Calculations on cubic UN (Fm3̄m, #225) with MS-B86bl yield a magnetic moment of 0.58 Bohr magnetons per atom.

Calculations on orthorhombic Cd₇HgSeTe₇ (Pmm2, #25) with r2SCAN yield a volume per atom of 34.6 A^3/atom.